First-principles data

We ran r²SCAN on K3NiO2 (P42/mnm) and found that its conventional cell volume is 252.5 Å³ and its number of formula units Z is 2. We ran PET-OMat-S (machine-learned potential) on Pd7AuAl8 (Cm) and found that its unit cell volume (Z = 2) is 508.4 Å³. We ran GGA-PBEsol on In$_3$Al$_2$Sb$_5$ (Imm2, #44) and found that its unit cell volume is 643.7 Å³ and its number of formula units Z is 2. We ran PET-MAD-S 1.6 (machine-learned potential) on wurtzite ZnS (P63mc) and found that its unit cell volume (Z = 2) is 78.43 Å³.